At the r2SCAN level, MgTiN2 (I41/amd) shows an in-plane electron effective mass m*ab of 0.23 m_e and a me* along c of 2.3 m_e.
According to r2SCAN, ZnV2O6 (Amm2) has an effective mass of electrons along the crystallographic b axis of 1.2 m_e, a conduction-band effective mass along a of 1.9 m_e and a me* along c of 12 m_e.
According to r2SCAN+rVV10, C20H18I2N2O6Pd (P-1) has an electron effective mass at 9° from the a axis of 1.5 m_e, an electron effective mass at 19° from the b axis of 5.8 m_e and an electron effective mass along a direction 5° from the reciprocal axis c* of 37 m_e.
According to r2SCAN+U, CrTiF6 (P-1) has a conduction-band effective mass at 43° from the c axis of 1.1 m_e and an effective electron mass at 5° to the a* axis of 2.5 m_e.
At the r2SCAN+rVV10 level, KNa2Tl3Br6 (C2/m) shows a conduction-band effective mass at 2° from the c axis of 0.53 m_e, an effective mass of electrons along the crystallographic b axis of 0.72 m_e and an effective electron mass at 2° to the a* axis of 1.8 m_e.
According to r2SCAN+rVV10, Sn2O(C4O4)·H2O (C2/m) has an electron effective mass along a direction 4° from the reciprocal axis c* of 3.2 m_e, an effective mass of electrons along the crystallographic b axis of 3.3 m_e and an electron effective mass at 4° from the a axis of 6.9 m_e.
According to r2SCAN+rVV10, SrSe2F10 (C2/c) has an effective electron mass at 11° to the a* axis of 1.8 m_e, an effective mass of electrons along the crystallographic b axis of 3.2 m_e and a conduction-band effective mass at 11° from the c axis of 3.7 m_e.
According to r2SCAN+rVV10, CsBiSnTe3 (P2_1/m) has an effective mass of electrons along the crystallographic b axis of 0.13 m_e, an effective electron mass at 5° to the a* axis of 1.1 m_e and a conduction-band effective mass at 5° from the c axis of 2.2 m_e.
According to r2SCAN+rVV10, VSbO2F6 (P-1) has an electron mass 3° off the [10−1] direction of 6.7 m_e.
According to r2SCAN, Ca3NpN4 (I4/mmm) has an in-plane electron effective mass m*ab of 2.9 m_e.
At the r2SCAN level, NaPdIO6 (P312) shows an in-plane electron effective mass m*ab of 2.6 m_e and a me* along c of 3.9 m_e.
According to r2SCAN, AuGeAs (C2) has an effective electron mass at 4° to the a* axis of 0.45 m_e and an electron effective mass perpendicular to that direction of 0.11 m_e.
According to r2SCAN+rVV10, C7H10O6 (P2_1) has an effective mass of electrons along the crystallographic b axis of 1.9 m_e and a conduction-band effective mass along a of 7.4 m_e.
According to r2SCAN+rVV10, Rb2PdBr4 (P4/mmm) has an in-plane electron effective mass m*ab of 0.62 m_e and a me* along c of 8.7 m_e.
At the r2SCAN level, Fr2BaP2O6 (R-3m) shows an in-plane electron effective mass m*ab of 0.51 m_e and a me* along c of 0.46 m_e.
According to r2SCAN, Cu2AmO2(PO4)2 (C2/m) has an effective mass of electrons along the crystallographic b axis of 12 m_e and a conduction-band effective mass along a of 13 m_e.
According to r2SCAN+rVV10, RbRaNbS4 (P21/m) has an effective mass of electrons along the crystallographic b axis of 0.83 m_e, a conduction-band effective mass at 6° from the c axis of 2.1 m_e and an effective electron mass at 6° to the a* axis of 3.2 m_e.
At the r2SCAN+rVV10 level, Cs2TeS2 (Cmc21) shows a conduction-band effective mass along a of 0.35 m_e, a me* along c of 0.54 m_e and an effective mass of electrons along the crystallographic b axis of 10 m_e.
According to r2SCAN, Li2MnHfS4 (P2/m) has an effective mass of electrons along the crystallographic b axis of 0.25 m_e, an electron effective mass along [101] of 0.66 m_e and an electron effective mass along [10−1] of 11 m_e.
According to r2SCAN+rVV10, C6N4S2Cl2 (P2_1/c) has an effective mass of electrons along the crystallographic b axis of 0.77 m_e, an effective electron mass at 6° to the a* axis of 5.7 m_e and a conduction-band effective mass at 6° from the c axis of 23 m_e.
At the r2SCAN+rVV10 level, CuPdBr6 (C2/m) shows an electron mass 6° off the [101] direction of 0.59 m_e, an electron mass 4° off the [10−1] direction of 8.3 m_e and an effective mass of electrons along the crystallographic b axis of 8.4 m_e.
At the r2SCAN level, Na2ThPuN4 (P2/m) shows an effective mass of electrons along the crystallographic b axis of 0.51 m_e and an electron effective mass at 9° from the a axis of 28 m_e.
According to r2SCAN+rVV10, ZrTe2Br5 (C2/m) has an electron effective mass along a direction 6° from the reciprocal axis c* of 0.95 m_e, an effective mass of electrons along the crystallographic b axis of 1.0 m_e and an electron effective mass at 6° from the a axis of 2.4 m_e.
At the r2SCAN+rVV10 level, 2H-WS2 (P63/mmc) shows an in-plane electron effective mass m*ab of 0.58 m_e and a me* along c of 0.52 m_e.
At the r2SCAN+rVV10 level, C10H18N4O3 (Cmcm) shows a conduction-band effective mass along a of 2.1 m_e and an effective mass of electrons along the crystallographic b axis of 7.4 m_e.
According to r2SCAN+rVV10, C4H4N2S2 (P21/c) has an effective mass of electrons normal to the (100) plane of 4.8 m_e, a me* along c of 8.4 m_e and an effective mass of electrons along the crystallographic b axis of 15 m_e.
At the r2SCAN level, AgRuF5 (C2/c) shows an effective electron mass at 8° to the a* axis of 12 m_e.
According to r2SCAN+rVV10, BaGdAgSe3 (Cmcm) has a conduction-band effective mass along a of 0.50 m_e, an effective mass of electrons along the crystallographic b axis of 1.1 m_e and a me* along c of 1.2 m_e.
According to r2SCAN, K2SeF6 (P-3m1) has an in-plane electron effective mass m*ab of 1.3 m_e and a me* along c of 19 m_e.
According to r2SCAN, Sr6Sn2O (P2_1/c) has an electron effective mass along a direction 2° from the reciprocal axis c* of 0.21 m_e, an electron effective mass at 2° from the a axis of 0.25 m_e and an effective mass of electrons along the crystallographic b axis of 0.29 m_e.
According to r2SCAN+rVV10, AcHAt2 (R3m) has an in-plane electron effective mass m*ab of 0.46 m_e and a me* along c of 0.83 m_e.
At the r2SCAN+rVV10 level, K2CaCuCl5 (Cmc2_1) shows a conduction-band effective mass along a of 0.32 m_e, a me* along c of 0.48 m_e and an effective mass of electrons along the crystallographic b axis of 0.64 m_e.